* tantalum monoboride (TaB) in Cmcm: a learned potential, harmonic, on a structure that the potential relaxed and DFT didn't upper edge divided by lower edge of the lowest-frequency gap in the phonon spectrum computed with a machine-learning force field (1 without a gap) 2.1, E_ZP (ML potential) 69.5 meV per atom, MLIP vibrational entropy S_vib at 298 K 37.2 J/(mol K)
* Zn₂MgBa₈ in C2/m: DFT (r2SCAN) energy above the hull (EAH) 47 meV per atom, cohesive energy per atom 1.95 eV atom⁻¹, density of states at the Fermi energy 0.90 per eV per atom, band value of the electronic specific heat coefficient 23.3 mJ/(mol K²), mass per unit volume 4.02 g/cm3
* AlMn₂Na₅F₁₂ in P2₁/c: a learned potential, harmonic, on a structure that the potential relaxed and DFT didn't MLIP vibrational entropy S_vib at 298 K 502 J/(mol K)
* Cr₂PdAg₂S₆ in C2/m: DFT (r2SCAN) vib. entropy (50 K) 48 J/(mol K), vib. entropy (100 K) 113 J/(mol K), vib. entropy (200 K) 235 J/(mol K), vib. entropy (298 K) 328 J/(mol K), vib. entropy (600 K) 507 J/(mol K), vib. entropy (1000 K) 646 J/(mol K)
* Ni₂₁Ta₂B₆ in Fm3̄m: DFT (r2SCAN) constant-volume heat capacity (Cv, 50 K) 96 J/(mol K), constant-volume heat capacity (Cv, 100 K) 302 J/(mol K), constant-volume heat capacity (Cv, 200 K) 525 J/(mol K), constant-volume heat capacity (Cv, 298 K) 615 J/(mol K), constant-volume heat capacity (Cv, 600 K) 693 J/(mol K), constant-volume heat capacity (Cv, 1000 K) 710 J/(mol K)
* Pd₂ScLu in Immm: PBEsol+DMFT Sommerfeld coefficient γ 5.432 mJ/(mol K²)
* GaZrNi₂ in P6₃/mmc: DFT (r2SCAN) energy above the hull (EAH) 0.0 meV per atom, cohesive energy per atom 5.07 eV atom⁻¹, density of states at the Fermi energy 0.63 per eV per atom, band value of the electronic specific heat coefficient 5.96 mJ/(mol K²), mass per unit volume 8.04 g/cm3; vs observed: GaZrNi2 (Heusler, Fm-3m): Sommerfeld coefficient 17.32 mJ/(mol K²)
* PuCa₅S₆ in C2/m: DFT (r2SCAN) energy above the hull (EAH) 43 meV per atom, cohesive energy per atom 4.99 eV atom⁻¹, density of states at the Fermi energy 0.39 per eV per atom, band value of the electronic specific heat coefficient 11.0 mJ/(mol K²), mass per unit volume 3.79 g/cm3, formation energy E_f calculated with spin–orbit coupling (SOC) -2.356 eV atom⁻¹
* GaLa₃OS₅ in Pnma: DFT (r2SCAN) constant-volume heat capacity (Cv, 50 K) 62 J/(mol K), constant-volume heat capacity (Cv, 100 K) 139 J/(mol K), constant-volume heat capacity (Cv, 200 K) 206 J/(mol K), constant-volume heat capacity (Cv, 298 K) 228 J/(mol K), constant-volume heat capacity (Cv, 600 K) 244 J/(mol K), constant-volume heat capacity (Cv, 1000 K) 247 J/(mol K)
* MoV₃Hf₂ in R3̄m: DFT (r2SCAN) energy above the hull (EAH) 0.0 meV per atom, cohesive energy per atom 5.47 eV atom⁻¹, density of states at the Fermi energy 1.30 per eV per atom, band value of the electronic specific heat coefficient 18.36 mJ/(mol K²), mass per unit volume 10.11 g/cm3, formation energy E_f calculated with spin–orbit coupling (SOC) -0.081 eV atom⁻¹
* Co₁₃Nd₃B₂ in P6/mmm: DFT (r2SCAN) energy above the hull (EAH) 66 meV per atom, density of states at the Fermi energy 0.89 per eV per atom, band value of the electronic specific heat coefficient 37.6 mJ/(mol K²), mass per unit volume 8.48 g/cm3, μ_net without 4f moments 17.17 μB per formula unit
* Ba2AgSbO6 in I4/m: DFT (r2SCAN) constant-volume heat capacity (Cv, 50 K) 49 J/(mol K), constant-volume heat capacity (Cv, 100 K) 111 J/(mol K), constant-volume heat capacity (Cv, 200 K) 177 J/(mol K), constant-volume heat capacity (Cv, 298 K) 208 J/(mol K), constant-volume heat capacity (Cv, 600 K) 237 J/(mol K), constant-volume heat capacity (Cv, 1000 K) 245 J/(mol K)
* YbB₂O₄ in Pbcn: DFT (r2SCAN) vib. entropy (50 K) 13.3 J/(mol K), vib. entropy (100 K) 40.6 J/(mol K), vib. entropy (200 K) 87.5 J/(mol K), vib. entropy (298 K) 125.3 J/(mol K), vib. entropy (600 K) 213.5 J/(mol K), vib. entropy (1000 K) 291.9 J/(mol K)
* GaRbS₂ in C2/c: r²SCAN+rVV10 constant-volume heat capacity (Cv, 50 K) 34.4 J/(mol K), constant-volume heat capacity (Cv, 100 K) 60.0 J/(mol K), constant-volume heat capacity (Cv, 200 K) 83.6 J/(mol K), constant-volume heat capacity (Cv, 298 K) 91.6 J/(mol K), constant-volume heat capacity (Cv, 600 K) 97.6 J/(mol K), constant-volume heat capacity (Cv, 1000 K) 98.8 J/(mol K)
* TiZrNSe in R3m: PBEsol+DMFT Sommerfeld coefficient γ 6.056 mJ/(mol K²)
* GaTa₅P₂ in I4/mcm: DFT (r2SCAN) energy above the hull (EAH) 13 meV per atom, cohesive energy per atom 6.86 eV atom⁻¹, density of states at the Fermi energy 0.43 per eV per atom, band value of the electronic specific heat coefficient 8.08 mJ/(mol K²), mass per unit volume 13.72 g/cm3, formation energy E_f calculated with spin–orbit coupling (SOC) -0.695 eV atom⁻¹